DFT results

Within r²SCAN+rVV10 with HSE06 band edges, the cubic MgO(100)/rhombohedral LaCuO2(01-12) interface is found to have a valence band lineup (MgO measured from LaCuO2) of -0.875 eV and a conduction band lineup (MgO measured from LaCuO2) of 2.00 eV.

F-43m InP(110) on P-4m2 AlInAs2(100) [zincblende (110)] was studied in HSE (remark: not checked against measurements), where its valence band lineup (InP measured from AlInAs2) equals -0.28 eV and its conduction band lineup (InP measured from AlInAs2) equals -0.31 eV.